Computed values

1. dhcp Co (P63/mmc), (10-10) surface, 6.5 Å film: GGA-PBE mean distance to the nearest neighbour 2.440 Å, distance between the film's outermost nuclei 5.539 Å, shortest distance between two atoms 2.434 Å
2. Bi3TeBr (R3m, no. 160): rev-vdW-DF2 density 7.77 g/cm³, states at Fermi level 0.02 per eV per atom
3. LiSbS2 (Pnma): r²SCAN density 3.57 g/cm³, energy above competing phases -14 meV/atom, cohesive energy 3.30 eV/atom
4. HgZnP (F-43m): PET-MAD-S 1.6 (machine-learned potential) lowest optical phonon at the zone centre (negative if imaginary) 71.39 cm⁻¹
5. thallium lead bismuth telluride TlPb2BiTe4 (C2/m, no. 12): r2SCAN+rVV10 static permittivity 142
6. RaB2S4 (I4, no. 79): r2SCAN+rVV10 calculated least direct gap 3.33 eV
7. cerium chromium osmium oxide CeCrOsO6 (Pna2_1, no. 33): r2SCAN+U energy of formation -2.4 eV/atom
8. InAs deformed to −2% strain: golden rule on k·p from HSE with spin-orbit coupling, exact exchange interpolated by composition radiative coefficient B 0.809 10⁻¹⁰ cm³/s